Computed values

| formula | symmetry | method | lowest ω<sub>opt</sub>(Γ) (r2SCAN+U, < 0 if imaginary) [1/cm] | highest zone-centre mode frequency from r²SCAN+U, neglecting LO–TO splitting [1/cm] | lowest phonon frequency at cell-doubling wave vectors (r2SCAN+U, negative if imaginary) [1/cm] | r2SCAN+U most negative phonon frequency (0 if no imaginary modes) [1/cm] | upper limit of the r²SCAN+U phonon spectrum [1/cm] | average vibrational frequency from r2SCAN with a Hubbard U correction [1/cm] |
|---|---|---|---|---|---|---|---|---|
| MgNiP2O7 | C2 | harmonic phonons (r2SCAN+U, with PBEsol+U's Born charges) | 96 | 1145 | 40 | 0 | 1234 | 501 |
| lithium metatitanate (Li<sub>2</sub>TiO<sub>3</sub>) | No. 44 | r2SCAN+U, harmonic | 164 | 636 | 67 | 0 | 850 | 398 |